DFT results

Zr$_3$VCo$_2$ (space group Fmm2) was studied in HSE06 (remark: doubtful: the cell and its end members may not have kept one structure), where its enthalpy of mixing ΔH$_{mix}$ from the I4/mcm end members V$_2$Co and Zr$_2$Co equals 106.3 meV atom⁻¹.